## Ba2CsIO6 (space group R-3)
r²SCAN results
band gap Eg neglecting spin-orbit coupling (r2SCAN): 3.40 eV

## Ba6RhP2I3 (space group C2/m)
r²SCAN results
band gap Eg neglecting spin-orbit coupling (r2SCAN): 1.78 eV

## C2H5N3OS (space group P21/c)
r²SCAN results
band gap Eg neglecting spin-orbit coupling (r2SCAN): 3.96 eV

## RbCsGeS3 (space group C2/m)
r²SCAN results
band gap Eg neglecting spin-orbit coupling (r2SCAN): 2.71 eV

## PbFrCl3 (space group P4/mbm)
r²SCAN results
band gap Eg neglecting spin-orbit coupling (r2SCAN): 2.52 eV

## barium arsenide (Ba3As2) (space group R-3c)
r²SCAN results
band gap Eg neglecting spin-orbit coupling (r2SCAN): 1.07 eV

## AlBiCa2O6 (space group P21/c)
r²SCAN results
band gap Eg neglecting spin-orbit coupling (r2SCAN): 2.31 eV

## C13H18ClNO2 (space group P-1)
r²SCAN results
band gap Eg neglecting spin-orbit coupling (r2SCAN): 3.09 eV

## TlKO (space group C2/m)
r²SCAN results
band gap Eg neglecting spin-orbit coupling (r2SCAN): 1.50 eV

## olivine-type lithium zinc iodide
r²SCAN results
band gap Eg neglecting spin-orbit coupling (r2SCAN): 3.70 eV

## Ba2OSe (space group I-42d)
r²SCAN results
band gap Eg neglecting spin-orbit coupling (r2SCAN): 2.98 eV

## C5H4CdN2O5 (space group P21/c)
r²SCAN results
band gap Eg neglecting spin-orbit coupling (r2SCAN): 3.32 eV

## Cd2Cs3Cl4F3 (space group Imm2)
r²SCAN results
band gap Eg neglecting spin-orbit coupling (r2SCAN): 3.85 eV

## C14H26CdN2O14S2 (space group P-1)
r²SCAN results
band gap Eg neglecting spin-orbit coupling (r2SCAN): 2.70 eV

## C9H11FN2O3 (space group P-1)
r²SCAN results
band gap Eg neglecting spin-orbit coupling (r2SCAN): 3.24 eV

## C12H14N2O6P2Zn (space group P-1)
r²SCAN results
band gap Eg neglecting spin-orbit coupling (r2SCAN): 3.14 eV

## sodalite-type Al6Sr4O12S
r²SCAN results
band gap Eg neglecting spin-orbit coupling (r2SCAN): 3.77 eV

## ordered Cs0.5Na0.5AlCl4 (space group R-3)
r²SCAN results
band gap Eg neglecting spin-orbit coupling (r2SCAN): 6.34 eV

## Rb2Na2TeSe (space group P4mm)
r²SCAN results
band gap Eg neglecting spin-orbit coupling (r2SCAN): 2.52 eV

## Al2Cs4S5 (space group P-1)
r²SCAN results
band gap Eg neglecting spin-orbit coupling (r2SCAN): 3.65 eV

## Cs5InP4Se12 (space group P42/m)
r²SCAN results
band gap Eg neglecting spin-orbit coupling (r2SCAN): 1.56 eV